Computed values

Sb₄Se₃ (R3̄m) (+3% biaxial strain parallel to (0001)) was studied in PET-OMAD-S+D3(BJ) (machine-learned potential), where its volume per atom equals 26.1 A^3/atom.

Within r2SCAN with HSE06 band edges, a Si vacancy in Cu₂MgSiTeSe₃ (Cm) is found to have a no. of unpaired e⁻ (charge +2) of 0.00, a no. of unpaired e⁻ (charge 0) of 0.00, a no. of unpaired e⁻ (charge -1) of 1, a no. of unpaired e⁻ (charge -2) of 2 and a no. of unpaired e⁻ (charge -3) of 1.

Y3Ge3Si2 (P-62m) was studied in r2SCAN, where its real dielectric function ε1(633 nm) equals 1.8 and its ε2 at 633 nm equals 25.

Within r2SCAN, Zn2InSbO6 (R3) (at 600 K) is found to have a median mean free path of heat carriers of 17 nm, a median group velocity of heat-carrying phonons of 3.0 km/s and a thermal-conductivity-weighted median phonon lifetime of 4.9 ps.

Ba₃AgGa (C2/m) was studied in r2SCAN, where its DOS at the Fermi level equals 0.79 per eV per atom.

Within r2SCAN, Pd15Bi4Sb (P4/mmm) is found to have a reflectance at 450 nm of 64 %, a reflectance at 550 nm of 65 %, a reflectance at 633 nm of 66 % and a reflectance at 650 nm of 66 %.

Within HSE06 + spin-orbit coupling, mobile electrons in RbY(SeO₃)Cl₂ (P1̄) (remark: The electrons are so heavy that they may hop rather than move in bands, which the calculation assumes) is found to have a maximum S²σ/τ at 300 K of 15 ×10¹⁰ W/(m K² s), a maximum S²σ/τ at 600 K of 21 ×10¹⁰ W/(m K² s) and a maximum S²σ/τ at 900 K of 23 ×10¹⁰ W/(m K² s).

CH₃O₃PSn (P2₁/c) was studied in r2SCAN+rVV10 shifted to the HSE06 gap, where its optical absorption edge at 1 μm⁻¹ (direct transitions only) equals 5.43 eV, its computed blueshift of the absorption onset from the bandgap equals 0.53 eV, its optical absorption edge at 10 μm⁻¹ (direct transitions only) equals 5.58 eV, its linear absorption coefficient (direct transitions, 589 nm) equals 0.00 per μm and its limiting efficiency of a 0.5-micrometre-thick solar cell based on the direct absorption spectrum equals 0.0 %.

Ba₅Al₅Pb (P6̄m2) was studied in r2SCAN, where its DOS at the Fermi level equals 0.33 per eV per atom.

Within HSE06, Hf₂ZrPt₄Sb₄ (I4̄2m) is found to have a computed Eg^dir of 1.78 eV, a computed Eg (with SOC) of 1.32 eV and a computed spin-orbit-corrected direct band-gap energy of 1.66 eV.

beta′-As2Te3 (P21/m) was studied in r2SCAN + spin-orbit coupling (remark: The undoped crystal's own electrons and holes change the coefficient by 10 μV/K or more up to 10¹⁹ per cm³ at 600 K and up to 10²⁰ at 900 K, and the second set's often at heavier doping and lower temperature too. Those values, of which some even have their sign reversed, hang on the gap, and on giving electrons and holes the same relaxation time. r2SCAN usually makes a gap too narrow. In the DFT code and without spin-orbit coupling, HSE06 gives these bands a gap of 0.62 eV), where its intrinsic Seebeck coefficient at 300 K equals -120 μV/K, its intrinsic Seebeck coefficient at 600 K equals -40 μV/K and its intrinsic Seebeck coefficient at 900 K equals -13 μV/K.

CsKAg₂ZrS₄ (P2) was studied in LDA, where its computed lowest direct band-gap energy E_dir equals 2.093 eV.

Within r2SCAN+rVV10, C8H36N4O16P4 (P-1) is found to have an energy above the convex hull of 101 meV per atom, a cohesive energy of 4.18 eV per atom and a ρ_calc of 1.67 g/cm³.

Within r2SCAN+rVV10, CdSb₆S₈I₄ (P1̄) is found to have an electron effective mass along a direction 7° from [011] of 0.24 mₑ, an electron effective mass along a direction 17° from [11̄0] of 0.31 mₑ and an electron effective mass along a direction 14° from [111̄] of 0.58 mₑ.

Within r2SCAN+U, MgMnF₆ (R3̄) is found to have a volume per atom of 11.7 A^3/atom.

Within r2SCAN shifted to the HSE06 gap, LiGd2AsS2 (Immm) is found to have a computed blueshift of the absorption onset from the bandgap of 0.57 eV, an optical absorption edge at 10 μm⁻¹ (direct transitions only) of 2.13 eV and a limiting efficiency of a 0.5-micrometre-thick solar cell based on the direct absorption spectrum of 16.0 %.